Calculated properties

DFT (LDA) run on RbNaCd2Bi2 (space group P4mm) finished: unit cell volume = 188.5 Å³, number of formula units Z = 1
DFT-r2SCAN run on V3O4 (space group Fd-3m) finished: unit cell volume = 596.4 Å³, number of formula units Z = 8
r2SCAN-L run on LaZnSi (space group P-6m2) finished: unit cell volume = 67.27 Å³, number of formula units Z = 1, volume per atom = 22.42 Å³
DFT-HSE06 run on Tl2SCl4Br2 (space group I4/mmm) finished: unit cell volume (18 atoms) = 517.2 Å³, volume per atom = 28.73 Å³
SevenNet-l3i5 (machine-learned potential) run on Lu2Y2GaN5 (space group R-3m) finished: unit cell volume (hexagonal axes) = 397.1 Å³, number of formula units Z = 3, volume per atom = 13.24 Å³
DFT-PBEsol run on Ti2Ta2Co5Ni (space group P4mm) finished: unit cell volume (10 atoms) = 126.6 Å³
r2SCAN+rVV10 run on Li2TeBr6 (space group P-31m) finished: unit cell volume (Z = 1) = 246.1 Å³, volume per atom = 27.34 Å³
DFT-PBEsol run on SeO2 (space group Ama2) finished: unit cell volume = 176.8 Å³, number of atoms in the cell = 12, volume per atom = 14.74 Å³
r2SCAN+rVV10 run on LaZn3As3 (space group Pnma) finished: unit cell volume = 589.4 Å³, number of atoms in the cell = 28
DFT-r2SCAN run on BaCaMn2Ge2 (space group P4/nmm) finished: unit cell volume = 290.5 Å³, number of formula units Z = 2, volume per atom = 24.21 Å³
DFT (LDA) run on aurivilliusite (Hg2OI) finished: unit cell volume = 775.7 Å³, number of formula units Z = 8, volume per atom = 24.24 Å³
DFT-r2SCAN run on K2CoH7 (space group P-42m) finished: unit cell volume (20 atoms) = 274.8 Å³
DFT-PBE run on Li2AgSb (space group F-43m) finished: unit cell volume (16 atoms) = 294.6 Å³
DFT-PBEsol run on Na2BiInSe4 (space group P2/m) finished: unit cell volume (8 atoms) = 201.2 Å³
DFT-r2SCAN run on ZrPd2P2 (space group P-3m1) finished: unit cell volume = 82.80 Å³, number of formula units Z = 1, volume per atom = 16.56 Å³
r2SCAN+rVV10 run on C15H14N2 (space group Fdd2) finished: unit cell volume = 2192 Å³, number of atoms in the cell = 248, volume per atom = 8.840 Å³
MS0 run on ordered Si0.5Ge0.5C (space group P3m1) finished: unit cell volume = 176.9 Å³, number of atoms in the cell = 16, volume per atom = 11.06 Å³
r2SCAN+rVV10 run on Cd3W4Se8Br6 (space group P312) finished: unit cell volume = 522.7 Å³, number of atoms in the cell = 21
DFT-r2SCAN run on MoHf2C3 (space group P3m1) finished: unit cell volume (Z = 1) = 88.23 Å³, volume per atom = 14.70 Å³
r2SCAN+D4 run on GeH2Br2 (space group C2/c) finished: unit cell volume (20 atoms) = 501.8 Å³
DFT-r2SCAN run on Li2WO4-IV finished: unit cell volume (28 atoms) = 287.7 Å³
r2SCAN+U run on LiFe(SO4)2 (space group P21) finished: unit cell volume (24 atoms) = 272.2 Å³
DFT-PBE run on Cd2SnZnO4 (space group P4mm) finished: unit cell volume (Z = 1) = 124.6 Å³
DFT-PBEsol run on TiTaNb (space group I4mm) finished: unit cell volume (6 atoms) = 103.1 Å³, volume per atom = 17.18 Å³